Computed values

r2SCAN run on Fe₅CoGeP₂ (Pm) finished: cell volume = 105.2 Å³, number of atoms in the cell = 9, volume per atom = 11.69 Å³
r2SCAN run on Cs₄KReO₆ (C2/m) finished: cell volume (Z = 2) = 503.0 Å³
r2SCAN run on CaRu₂Ga₃ (P6/mmm) finished: cell volume = 104.2 Å³, number of atoms in the cell = 6
HSE06+D3(BJ) run on aluminum oxide chloride (AlOCl) (Pmmn) finished: cell volume = 86.69 Å³, number of formula units Z = 2, volume per atom = 14.45 Å³
r2SCAN+U run on hexagonal cesium nickel trifluoride (P6₃/mmc) finished: cell volume (10 atoms) = 175.9 Å³
MACE-MPA-0 (machine-learned potential) run on Rh₂ZnMg (P4/mmm) finished: cell volume = 58.55 Å³, number of formula units Z = 1
r2SCAN+D3(BJ) run on Au₈TeS₃Se₄ (P3m1) finished: cell volume (16 atoms) = 382.6 Å³, volume per atom = 23.91 Å³
BLYP run on half-Heusler MnNiSb (F4̄3m) finished: cell volume (Z = 4) = 218.3 Å³
PBEsol run on K₂GeSeTe (P2₁/m) finished: cell volume (Z = 2) = 350.9 Å³
PBEsol run on lithium hexafluoroplumbate (Li₂PbF₆) (P3̄1m) finished: cell volume (Z = 1) = 102.9 Å³
PBEsol run on Sc₂VAl₃ (R3̄m) finished: cell volume (hexagonal axes) = 315.9 Å³, number of formula units Z = 3
rVV10 run on C₉H₅N (P1̄) finished: cell volume = 325.3 Å³, number of atoms in the cell = 30, volume per atom = 10.84 Å³
r2SCAN run on V₂MoWPd₈ (I4/mmm) finished: cell volume = 351.9 Å³, number of formula units Z = 2
r2SCAN run on α-CoV2O6 (C2/m) finished: cell volume = 201.1 Å³, number of atoms in the cell = 18, volume per atom = 11.17 Å³
r2SCAN run on ScAl₃N₄ (Pm3̄m) finished: cell volume = 73.76 Å³, number of formula units Z = 1
r2SCAN+U run on NiTi₄(PO₄)₆ (R3̄) finished: cell volume (hexagonal axes) = 1305 Å³, number of atoms in the cell = 105
r2SCAN run on Li₂BiIO₆ (R3̄) finished: cell volume (hexagonal axes, Z = 3) = 363.9 Å³
r2SCAN+D3(BJ) run on V₃S₅Se (P3m1) finished: cell volume = 159.9 Å³, number of atoms in the cell = 9, volume per atom = 17.76 Å³
PBEsol run on CaSrZrSnO₆ (F4̄3m) finished: cell volume = 542.7 Å³, number of atoms in the cell = 40
r2SCAN run on Sr₃Al₅P (Pmmn) finished: cell volume = 1835 Å³, number of atoms in the cell = 72
LDA run on Co₄Fe₃Ni (P4̄m2) (remark: doubtful) finished: cell volume (8 atoms) = 79.22 Å³
SevenNet-0 (machine-learned potential) run on Ta₈HfVB₁₂ (C2/m) finished: cell volume (44 atoms) = 475.1 Å³
OFR2 run on Ge₂Sn₄Se₅Te (P3m1) finished: cell volume (12 atoms) = 309.8 Å³, volume per atom = 25.81 Å³
PBEsol run on KLaTi₂O₆ (Amm2) finished: cell volume (Z = 2) = 235.8 Å³, volume per atom = 11.79 Å³
r2SCAN run on Sm₂Cr₂Co₁₅ (R3̄m) finished: cell volume (hexagonal axes) = 732.4 Å³, number of formula units Z = 3, volume per atom = 12.85 Å³
PBEsol run on CsLiSnBr₆ (P312) finished: cell volume = 331.9 Å³, number of atoms in the cell = 9
r2SCAN run on GaAl2N3 (Cm) finished: cell volume (24 atoms) = 257.5 Å³
LDA run on PbCaSn2O6 (P4/mmm) finished: cell volume (10 atoms) = 128.6 Å³
BEEF-vdW run on In₂Ga₂AlN₅ (R3m) finished: cell volume (hexagonal axes) = 400.1 Å³, number of formula units Z = 3, volume per atom = 13.34 Å³
SevenNet-l3i5 (machine-learned potential) run on TlNdTe₂ (R3̄m) finished: cell volume (hexagonal axes, 12 atoms) = 447.2 Å³
LDA run on TiCrAs (P6̄2m) finished: cell volume (Z = 3) = 119.2 Å³, volume per atom = 13.25 Å³
r2SCAN+rVV10 run on BaCd₂Pb₂ (I4/mmm) finished: cell volume (10 atoms) = 307.5 Å³